First-principles data

compound & space group & method & log moment slope with log volume & hydrostatic bulk modulus [GPa] \\
\hline
MgZn2Cr3O8 & R-3m & r2SCAN+U & 0.27 & 189 \\
wilkmanite (Ni$_3$Se$_4$) & C2/m & r2SCAN & 2.27 & 79.1 \\